Calculated properties

crystal & space group & theory & total magnetization [μB per formula unit] \\
\hline
Li-Co-In compound Li2CoIn8 & P4/mmm & r²SCAN & 0.00 \\
Hg3ReO6 & P-1 & r2SCAN+rVV10 & 0.00 \\
Li-Hf-Tc compound Li2Hf4Tc3 & I4/mmm & r2SCAN+rVV10 & 0.00 \\
L12 FeNi3 & - & B3LYP & 5.99 \\
Rb2K2AuSb (rubidium potassium gold antimonide) & P-6m2 & r2SCAN+rVV10 & 0.00 \\
TlAg7Zn16B8O32 & I-42m & r2SCANh & 0.00 \\
TaSbO5 & Cc & r²SCAN & 0.00 \\
defect chalcopyrite cadmium thioaluminate & - & r2SCAN+rVV10 & 0.00 \\